First-principles data

Bi4MgS7 (Cm, No. 8) | r²SCAN+rVV10 | principal component of the electric field gradient at the magnesium site -1.67 ×10²¹ V/m² | quadrupole asymmetry parameter for magnesium 0.15 | abs(CQ) for Mg 8.04 MHz | Mg NQR frequency ν_NQR (highest line) 2.40 MHz
Cs2K3TlCl6 (C2/m, No. 12) | r²SCAN+rVV10 | principal component of the electric field gradient at the cesium site -4.76 ×10²¹ V/m² | quadrupole asymmetry parameter for cesium 0.41 | abs(CQ) for Cs 0.395 MHz | Cs NQR frequency ν_NQR (highest line) 0.083 MHz | principal component of the electric field gradient at the thallium site -3.06 ×10²¹ V/m² | quadrupole asymmetry parameter for thallium 0.59
CaBi2MnO6 (R3) | r²SCAN+U | principal component of the electric field gradient at the calcium site 1.81 ×10²¹ V/m² | quadrupole asymmetry parameter for calcium 0.00 | abs(CQ) for Ca 1.78 MHz | Ca NQR frequency ν_NQR (highest line) 0.382 MHz | principal component of the electric field gradient at the manganese site 0.59 ×10²¹ V/m² | quadrupole asymmetry parameter for manganese 0.03
AcAlSeO6 (P312, No. 149) | r2SCAN | principal component of the electric field gradient at the aluminum site 0.49 ×10²¹ V/m² | quadrupole asymmetry parameter for aluminum 0.00 | abs(CQ) for Al 1.75 MHz | Al NQR frequency ν_NQR (highest line) 0.526 MHz | principal component of the electric field gradient at the actinium site -43.3 ×10²¹ V/m² | quadrupole asymmetry parameter for actinium 0.00
TiCuGeAs (P4/nmm) | r2SCAN | principal component of the electric field gradient at the titanium site -0.12 ×10²¹ V/m² | quadrupole asymmetry parameter for titanium 0.00 | abs(CQ) for Ti 0.719 MHz | Ti NQR frequency ν_NQR (highest line) 0.154 MHz | principal component of the electric field gradient at the copper site 1.99 ×10²¹ V/m² | quadrupole asymmetry parameter for copper 0.00
FeCo2Pt9 (P4/mmm) | r2SCAN | principal component of the electric field gradient at the iron site 0.44 ×10²¹ V/m² | quadrupole asymmetry parameter for iron 0.00 | principal component of the electric field gradient at the cobalt site 0.54 ×10²¹ V/m² | quadrupole asymmetry parameter for cobalt 0.00 | abs(CQ) for Co 5.47 MHz | Co NQR frequency ν_NQR (highest line) 1.17 MHz
Nb6RuAu (Pm-3) | r2SCAN | principal component of the electric field gradient at the niobium site 10.2 ×10²¹ V/m² | quadrupole asymmetry parameter for niobium 0.63 | abs(CQ) for Nb 78.7 MHz | Nb NQR frequency ν_NQR (highest line) 12.7 MHz | principal component of the electric field gradient at the ruthenium site 0.00 ×10²¹ V/m² | principal component of the electric field gradient at the gold site 0.00 ×10²¹ V/m²
KNb4O6 (P4/mmm, No. 123) | r2SCAN | principal component of the electric field gradient at the potassium site 0.09 ×10²¹ V/m² | quadrupole asymmetry parameter for potassium 0.00 | abs(CQ) for K 0.126 MHz | K NQR frequency ν_NQR (highest line) 0.063 MHz
K2NbI2Br4 (C2/m, No. 12) | r²SCAN+rVV10 | principal component of the electric field gradient at the potassium site -0.47 ×10²¹ V/m² | quadrupole asymmetry parameter for potassium 0.36 | abs(CQ) for K 0.689 MHz | K NQR frequency ν_NQR (highest line) 0.352 MHz | principal component of the electric field gradient at the niobium site 10.2 ×10²¹ V/m² | quadrupole asymmetry parameter for niobium 0.19
Mg3NbPt12 (P4/mmm, No. 123) | r2SCAN | principal component of the electric field gradient at the niobium site -0.76 ×10²¹ V/m² | quadrupole asymmetry parameter for niobium 0.00 | abs(CQ) for Nb 5.89 MHz | Nb NQR frequency ν_NQR (highest line) 0.981 MHz
ordered K2Mg0.5Zn0.5Sn (C2/m, No. 12) | r2SCAN | principal component of the electric field gradient at the potassium site -1.10 ×10²¹ V/m² | quadrupole asymmetry parameter for potassium 0.61 | abs(CQ) for K 1.61 MHz | K NQR frequency ν_NQR (highest line) 0.852 MHz | principal component of the electric field gradient at the magnesium site -4.14 ×10²¹ V/m² | quadrupole asymmetry parameter for magnesium 0.16
Zr4RhSi (I422, No. 97) | r2SCAN | principal component of the electric field gradient at the zirconium site 6.74 ×10²¹ V/m² | quadrupole asymmetry parameter for zirconium 0.95 | abs(CQ) for Zr 28.7 MHz | Zr NQR frequency ν_NQR (highest line) 7.65 MHz | principal component of the electric field gradient at the rhodium site -8.16 ×10²¹ V/m² | quadrupole asymmetry parameter for rhodium 0.00